DFT results

the study of a defect in HSE06 (with r2SCAN's lattice and size correction) predicts that a missing Te atom in tetragonal LaAl3Te6 (space group I422, tetragonal) has a HSE06 donor charge transition level below the conduction band minimum of 0.76 eV and a HSE06 depth of the defect's deepest level from the nearer band edge of 0.86 eV. the study of a defect in HSE06 (with r2SCAN's lattice and size correction) predicts that Ca on Sc's site in Sc2GeO5 (space group C2/c) has a HSE06 donor charge transition level below the conduction band minimum of 5.50 eV, a defect acceptor charge transition level (CTL) relative to EV from the HSE06 hybrid functional of 0.88 eV and a HSE06 depth of the defect's deepest level from the nearer band edge of 0.88 eV.